Calculated properties

SrMgSbH (P3m1), temperature: 600, doping: 20 by r2SCAN => electron conductivity effective mass m*c (n = 10²⁰ cm⁻³, T = 600 K) 0.35 m_e, Fermi surface complexity factor at 600 K for an electron concentration of 10²⁰ cm⁻³ 7.1, peak thermoelectric power factor (PF) for electrons along the most favorable axis at 600 K with a constant relaxation time of 10 fs 71.9 μW/(cm K²), hole m*_cond at p = 10²⁰ cm⁻³ and 600 K 0.69 m_e, p-type Fermi surface complexity factor Nv*K* at 10²⁰ cm⁻³ and 600 K 1.3, peak thermoelectric power factor (PF) for holes along the most favourable axis at 600 K with a constant relaxation time of 10 fs 23.8 μW/(cm K²)
Sr2IrH5 (I4mm), temperature: 600, doping: 20 by r2SCAN => electron conductivity effective mass m*c (n = 10²⁰ cm⁻³, T = 600 K) 0.93 m_e, Fermi surface complexity factor at 600 K for an electron concentration of 10²⁰ cm⁻³ 2.9, peak thermoelectric power factor (PF) for electrons along the most favorable axis at 600 K with a constant relaxation time of 10 fs 41.7 μW/(cm K²), hole m*_cond at p = 10²⁰ cm⁻³ and 600 K 1.47 m_e, p-type Fermi surface complexity factor Nv*K* at 10²⁰ cm⁻³ and 600 K 1.7, peak thermoelectric power factor (PF) for holes along the most favourable axis at 600 K with a constant relaxation time of 10 fs 37.6 μW/(cm K²)